DFT results

## MnPtS2 in R-3m
r2SCAN results
remark: doubtful: it relaxed to a cell whose proportions differ from the given one's by over 8%
heat of formation: -0.5 eV atom⁻¹

## BeHg4S5 (beryllium mercury sulfide) in I-4
HSE06 results
heat of formation: -0.4 eV atom⁻¹

## In2PSb in Cm
PBEsol results
heat of formation: -0.1 eV atom⁻¹

## HfFeIr2 intermetallic in P4/mmm
PBEsol results
heat of formation: -0.5 eV atom⁻¹

## PtAg2Cu4 intermetallic in I4/mmm
vdW-DF-cx results
heat of formation: 0.2 eV atom⁻¹

## Ga3InSb3As in Pmm2
SevenNet-0 (machine-learned potential) results
heat of formation: -0.2 eV atom⁻¹

## B19 RhMo in Pmma
r2SCAN-L results
remark: doubtful: it includes the strain energy of another functional's geometry
heat of formation: -0.2 eV atom⁻¹

## Ti2CN in C2/m
LDA results
remark: doubtful: it includes the strain energy of another functional's geometry
heat of formation: -1.7 eV atom⁻¹

## TaCu3Te3S in R3m
r2SCAN+rVV10 results
heat of formation: -0.4 eV atom⁻¹

## BaLaMn2O6 in P4/mmm
r2SCAN results
heat of formation: -2.8 eV atom⁻¹

## InGa2Cl7 (indium gallium chloride) in Pna21
r2SCAN+rVV10 results
heat of formation: -1.3 eV atom⁻¹

## Ga2TeS4 in C2/m
HSE06+D3(BJ) results
remark: doubtful: it includes the strain energy of another functional's geometry
heat of formation: -0.6 eV atom⁻¹

## Ta2W6NbCr intermetallic in Amm2
r2SCAN results
heat of formation: 0.0 eV atom⁻¹

## zircon-type ScAsO4 in I41/amd
r2SCAN results
heat of formation: -2.5 eV atom⁻¹

## NbRu intermetallic in Pmmn
BLYP results
remark: doubtful: it includes the strain energy of another functional's geometry
heat of formation: 0.1 eV atom⁻¹

## Mo3.75Ta1.25Si3 in I4/mcm, random solid solution
r2SCAN results
heat of formation: -0.5 eV atom⁻¹

## GaMgBaLiSiN4 in I-4
r2SCAN+rVV10 results
heat of formation: -1.0 eV atom⁻¹

## SrYZn2Ga2 in P-3m1
r2SCAN results
heat of formation: -0.6 eV atom⁻¹

## Mn2HgSn intermetallic in C2/m
r2SCAN+rVV10 results
heat of formation: 0.0 eV atom⁻¹

## Hf3Co2Pt2Si5 in Pmm2
r2SCAN results
heat of formation: -0.7 eV atom⁻¹

## TaTi2C2 (tantalum titanium carbide) in P63/mmc
PBEsol results
heat of formation: -0.7 eV atom⁻¹

## CaPt2ZnGa intermetallic in P4/nmm
HSE06 results
heat of formation: -0.9 eV atom⁻¹

## Tl2SeS2 in Cmc21
r2SCAN+rVV10 results
heat of formation: -0.3 eV atom⁻¹

## CaY5Au6 intermetallic in Cmmm
r2SCAN results
heat of formation: -0.9 eV atom⁻¹